DFT results

[r2SCAN+rVV10] tetragonal CaRuB (space group #129): compression modulus = 44 GPa
[r2SCAN+U+rVV10] monoclinic CsMgVBr₆ (space group #5): volume magnetization μ0M = 0.073 T
[HSE06] Si₀.₄N₀.₄O₀.₂ glass, calcium interstitial defect, mean of the individual site values (remark: this method failed its lab check in oxides; a learned potential made the glass; only 3 of 6 sites gave a value): effective on-site correlation energy U at charge +1 = -0.04 eV
[r2SCAN] cubic Ba₂LaPdO₆ (space group #225): magnetic Curie temperature = 171 K, T_MFA = 214 K, Weiss temperature θW = 214 K, bandwidth of the spin-wave dispersion = 148 meV
[DD-RSH-CAM] orthorhombic YBO₂Se (space group #36), yttrium vacancy defect (remark: further charges may be stable): (-/+) charge transition level above the VBM = 1.71 eV, (-/+) charge transition level below the CBM = 2.60 eV, (3-/-) charge transition level above the VBM = 2.05 eV, (3-/-) charge transition level below the CBM = 2.27 eV
[HSE06] monoclinic B₃P₃N₈ (space group #9), spin-paired calculation: computed smallest valence-to-conduction band separation at the same k-point = 5.09 eV, D_calc = 3.44 g/cm3
[N12] tetragonal Pt₃RhCu₂Al₆ (space group #107): density of states within about 0.4 eV of the Fermi energy = 0.342 states/eV per atom
[r2SCAN] triclinic Ni₁₃Rh₂ (space group #2): Ni–Ni nearest-neighbor distance = 2.43 Å, nearest-neighbour Ni–Rh distance = 2.49 Å
[r2SCAN] tetragonal Sc₃MgHf₂ (space group #123): width of the hyperbolic frequency range = 0.00 eV, mean imaginary part of the interband dielectric function from 800 to 2500 nm = 42
[r2SCAN+rVV10 with dielectric-dependent hybrid r2SCAN band edges] F-43m ZnTe(110) on I-42d AgInSe2(110) (remark: not checked against measurements): valence band offset of ZnTe with respect to AgInSe₂ = 0.34 eV, conduction band offset of ZnTe with respect to AgInSe₂ = 1.59 eV
[HSE06] Mg5SeS4 (space group I4/mmm), Cl on S's site, site 4e at 0 0 0.1: (0/+) charge transition level above the VBM = 3.49 eV, donor ionization energy (0/+) = 0.02 eV
[rev-vdW-DF2] tetragonal MgAg₂Sn (space group #123): density of states within about 0.2 eV of the Fermi energy = 0.309 states/eV per atom
[r2SCAN] tetragonal WNi₉Ga₂ (space group #123): interband imaginary permittivity ε″ at 0.5 eV = 52, interband imaginary permittivity ε″ at 0.75 eV = 57, interband imaginary permittivity ε″ at 1 eV = 67, interband imaginary permittivity ε″ at 1.25 eV = 72, interband imaginary permittivity ε″ at 1.5 eV = 52, interband imaginary permittivity ε″ at 2 eV = 29
[HSE06 + spin-orbit coupling] monoclinic C₁₂H₂₄CaCl₂N₆O₇ (space group #5), holes: maximum power factor divided by relaxation time at 300 K = 12 ×10¹⁰ W/(m K² s), maximum power factor divided by relaxation time at 600 K = 14 ×10¹⁰ W/(m K² s), maximum power factor divided by relaxation time at 900 K = 15 ×10¹⁰ W/(m K² s)
[r2SCAN] monoclinic Mg₂VNi₃Sb₃ (space group #9): number of 3d electrons per vanadium atom in filled states = 3.9, VBM-referenced center of mass of the occupied V 3d partial DOS = -1.94 eV, number of 3d electrons per nickel atom in filled states = 9.0, VBM-referenced center of mass of the occupied Ni 3d partial DOS = -2.38 eV, number of 5s electrons per antimony atom in filled states = 1.7, VBM-referenced center of mass of the occupied Sb 5s partial DOS = -10.22 eV
[HSE06] trigonal Na₂TeF₆ (space group #162), P-31m configuration, 67% heteroatomic pairs: threshold energy for strong absorption (10 per micrometer) = 5.676 eV, R(589 nm) = 5.119 %, refractive index at 589 nm = 1.585, Im(ñ) at 589 nm = 0.000, refractive index at 193 nm = 1.714, Im(ñ) at 193 nm = 1.902